[DD-RSH-CAM with spin-orbit coupling] copper gallium selenide (CuGa₅Se₈) in P4̄2m, #111: computed lowest direct band-to-band transition energy minus band gap in DD-RSH-CAM = 0.03 eV
[DFT (r2SCAN)] Zr₄O₅N₂ in P1, #1: first-neighbor distance r(Zr–N) = 2.06 Å, first-neighbor distance r(Zr–O) = 2.08 Å
[r²SCAN+rVV10 with HSE06 band edges] ordered In₀.₈₇₅Al₀.₁₂₅P in F4̄3m, #216, point defect Fe(In), Wyckoff position 4a (0, 0, 0): zero-phonon line for hole capture in charge state -1 = 1.07 eV, Franck-Condon shift dFC for capture of a hole by a center of charge -1 = 0.09 eV, luminescence peak if a centre of charge -1 captures a hole radiatively = 0.98 eV, full width at half maximum of the emission band at 300 K for hole capture at charge -1 = 0.16 eV
[DFT (r2SCAN)] Y-Pt-Cu compound Y₃Pt₅Cu₂ in P4/mbm, #127: mean net atomic charge of Y from Bader analysis = 1.81 e, mean net atomic charge of Pt from Bader analysis = -1.09 e, mean net atomic charge of Cu from Bader analysis = 0.02 e
[PBEsol+DMFT] TiHfV2N4 in P3m1: largest long-lived d-shell local moment in the paramagnetic state = 0.406 μ_B, largest equal-time local magnetic moment of any d shell = 1.844 μ_B, ratio of the quasiparticle effective mass to the band mass = 1.355
[DFT (r2SCAN)] bismuth niobium oxide (BiNbO₄) in C2/c, #15: hole eff. mass (8° from bc-plane normal) = 0.68 m0, effective mass of holes in the b direction = 1.2 m0, hole effective mass at 8° from the c axis = 13 m0
[r²SCAN+rVV10] cobalt chromium telluride (CoCr₃Te₈) in C2/m, #12: largest on-site spin moment (sphere-integrated) = 3.01 μ_B
[DFT (r2SCAN)] Ag-Cu-Sn compound AgCuSn in I4mm, #107 (remark: doubtful): Fermi-surface average of vF = 10.88 10⁵ m/s